Ba-Pt-In compound BaPt$_{2}$In$_{2}$ (P4/nmm); r2SCAN; reflectance (450 nm): 44 %; reflectance (550 nm): 59 %; reflectance (633 nm): 65 %; reflectance (650 nm): 65 %